- DyTlSe$_{2}$ (No. 166): PBEsol magnetization M 1.23 Bohr magnetons per atom
- Mg2Hf2VN5 (C2/m): r2SCAN magnetization M 0.00 Bohr magnetons per atom
- La$_{2}$NiIr$_{4}$Ga$_{3}$ (No. 115): r2SCAN magnetization M 0.10 Bohr magnetons per atom
- CaVSb$_{2}$ (No. 160): r²SCAN+SOC magnetization M 0.45 Bohr magnetons per atom
- UNi2As2 (P4/nmm), (100) surface, 8.3 Å film: HSE06 magnetization M 0.68 Bohr magnetons per atom
- Mg8Sc15InO32 (R-3m): r²SCAN0 magnetization M 0.00 Bohr magnetons per atom
- NaErTi$_{2}$O$_{6}$ (No. 31): r²SCAN+rVV10 (remark: 4f moments left out) magnetization M 0.00 Bohr magnetons per atom
- Ti$_{2}$Ta$_{3}$V$_{3}$O$_{16}$ (No. 2): r2SCAN (remark: the magnetic order is undecided) magnetization M 0.00 Bohr magnetons per atom
- Bi$_{4}$TeS$_{5}$ (No. 12): r²SCAN+rVV10 magnetization M 0.00 Bohr magnetons per atom
- LaCo$_{2}$Sb$_{2}$ (No. 139): r2SCAN magnetization M 0.00 Bohr magnetons per atom
- Fe$_{2}$Co$_{5}$ (No. 2): r2SCAN magnetization M 2.17 Bohr magnetons per atom
- LiSr$_{3}$FeO$_{6}$ (No. 167): r²SCAN+U magnetization M 0.00 Bohr magnetons per atom
- U$_{2}$Ir$_{2}$Sn (No. 127): PBEsol+SOC (remark: doubtful) magnetization M 0.25 Bohr magnetons per atom
- TiFe$_{5}$ (No. 216), at 5 GPa: OFR2 magnetization M 1.67 Bohr magnetons per atom
- Fe$_{2}$PtO$_{6}$ (No. 58): r²SCAN+U magnetization M 0.00 Bohr magnetons per atom
- FePb (No. 191): r²SCAN+SOC magnetization M 1.35 Bohr magnetons per atom